Calculations on Ni3P in No. 63 with DFT-r2SCAN yield an interband ε2 at 3 eV of 12 and an interband ε2 at 5 eV of 7.0.

With DFT-r2SCAN, we obtain for Sc5Au4Al in P4/mmm an interband ε2 at 0.5 eV of 77, an interband ε2 at 0.75 eV of 33, an interband ε2 at 1 eV of 17, an interband ε2 at 1.25 eV of 15, an interband ε2 at 1.5 eV of 14 and an interband ε2 at 2 eV of 10.

Calculations on Y2Pd8As in No. 123 with DFT-r2SCAN yield an interband ε2 at 3 eV of 15 and an interband ε2 at 5 eV of 8.5.

With DFT-r2SCAN, we obtain for LaHfPd6 in P4/mmm an interband ε2 at 0.5 eV of 11, an interband ε2 at 0.75 eV of 12, an interband ε2 at 1 eV of 4.8, an interband ε2 at 1.25 eV of 4.7, an interband ε2 at 1.5 eV of 8.8 and an interband ε2 at 2 eV of 28.

With DFT-r2SCAN, we obtain for hexagonal ErPdAl an interband ε2 at 0.5 eV of 50, an interband ε2 at 0.75 eV of 39, an interband ε2 at 1 eV of 30, an interband ε2 at 1.25 eV of 27, an interband ε2 at 1.5 eV of 16 and an interband ε2 at 2 eV of 14.

With r2SCAN+rVV10, we obtain for PtBi2Te in No. 62 an interband ε2 at 3 eV of 17 and an interband ε2 at 5 eV of 7.1.

Calculations on Ba2Ag5In5 in No. 38 with DFT-r2SCAN yield an interband ε2 at 3 eV of 11 and an interband ε2 at 5 eV of 3.7.

With DFT-r2SCAN, we obtain for Hf4InAlC2 in No. 187 an interband ε2 at 3 eV of 14 and an interband ε2 at 5 eV of 9.2.

With DFT-r2SCAN, we obtain for ScIr4B4 in No. 137 an interband ε2 at 3 eV of 16 and an interband ε2 at 5 eV of 10.

Calculations on YMgZr2Ir4 in R-3m with DFT-r2SCAN yield an interband ε2 at 3 eV of 13 and an interband ε2 at 5 eV of 15.

With r2SCAN+rVV10, we obtain for Ba4CaLa3Te8 in No. 166 an interband ε2 at 0.5 eV of 4.2, an interband ε2 at 0.75 eV of 1.4, an interband ε2 at 1 eV of 0.67, an interband ε2 at 1.25 eV of 1.1, an interband ε2 at 1.5 eV of 1.6 and an interband ε2 at 2 eV of 0.78.

With DFT-r2SCAN, we obtain for Au2In2Bi in No. 36 an interband ε2 at 3 eV of 10 and an interband ε2 at 5 eV of 3.8.